Calculated properties

formula; symmetry; theory; result
Mg5ZnO6; C2/m; rigid-ion Morse (force field); conventional cell volume (Z = 2) 226.7 Å³
Ti₂CoNiSi₂; R3m; PET-OMat-S (machine-learned potential); "cell volume (hexagonal axes, Z = 3) 265.6 Å³; volume per atom 14.76 Å³"
Cd2MgSe3; Immm; SCAN+rVV10; "conventional cell volume 263.5 Å³; number of atoms in the cell 12"
TiW₃; C2/m; SevenNet-l3i5 (machine-learned potential); "conventional cell volume 128.1 Å³; number of formula units Z 2"
tetragonal zircon bismuth orthovanadate; -; r²SCAN+rVV10; "unit-cell volume (Z = 4) 340.8 Å³; volume per atom 14.20 Å³"
ScCo₄Ge₆; I4̄2m; r2SCAN; "volume of the unit cell (Z = 2) 321.4 Å³; volume per atom 14.61 Å³"
SnSiO₄; Cmmm; rigid-ion Morse (force field); "volume of the unit cell 121.0 Å³; number of formula units Z 2"
Au₂AgSn; P6̄m2; MACE-MPA-0 (machine-learned potential); "cell volume 90.65 Å³; number of formula units Z 1; volume per atom 22.66 Å³"